First-principles data

Cs2RbVBr6 in Fm-3m by r2SCAN+U+rVV10 => max. NQR freq. (Br) 68.1 MHz
NiRh4Pt5 in Pmmm by r2SCAN meta-GGA => max. NQR freq. (Ni) 4.41 MHz
LiLaPdGe2 in I-4m2 by r2SCAN meta-GGA => max. NQR freq. (Ge) 4.45 MHz